First-principles data

Zn2SeTe (space group Pmc21) by PET-OMat-S (machine-learned potential) -> Hill shear modulus 23.95 GPa, isotropic Young's modulus in the Voigt–Reuss–Hill (VRH) scheme 61.52 GPa, polycrystalline Poisson's ratio ν (Hill average) 0.284, polycrystalline longitudinal sound velocity 3.879 km s⁻¹, S-wave velocity of the polycrystalline material 2.130 km s⁻¹, Debye temperature from elastic wave velocities 237.0 K
tetragonal ZrTi2Ga2 (space group P4/mbm, No. 127) by r²SCAN -> principal EFG component Vzz at the Zr site 4.96 ×10²¹ V/m², asymmetry parameter of the electric field gradient at Zr 0.00, Zr quadrupolar coupling magnitude 21.1 MHz, highest nuclear quadrupole resonance frequency of zirconium 6.33 MHz, principal EFG component Vzz at the Ti site -3.10 ×10²¹ V/m², asymmetry parameter of the electric field gradient at Ti 0.30